First-principles data

Crystal & Space group & Functional & Result \\
\hline
C$_{12}$H$_{18}$ClIrO & P$\bar{1}$ & r²SCAN+rVV10 & formation energy from the elements -0.2 eV atom⁻¹ \\
LiNaSe$_4$SnZn & Pc & PBEsol & orientationally averaged effective hole mass (harmonic average) 0.503 mₑ; Hill shear modulus 10.11 GPa; Hill Young's modulus E$_H$ 27.40 GPa; Poisson's ratio (Hill) 0.355; polycrystalline longitudinal sound velocity 3.300 km s⁻¹ \\
RbAmTe2 & P63/mmc & r²SCAN+rVV10 & formation energy from the elements -1.4 eV atom⁻¹ \\
ScRuIn & I4mm & r2SCAN & Ru quadrupolar coupling constant C$_Q$ (absolute value) 105 MHz; highest Ru NQR frequency 31.6 MHz; indium electric field gradient (V$_{zz}$) -8.68 ×10²¹ V/m²; EFG asymmetry parameter η at the In site 0.00; In quadrupolar coupling constant C$_Q$ (absolute value) 162 MHz; highest In NQR frequency 27.0 MHz \\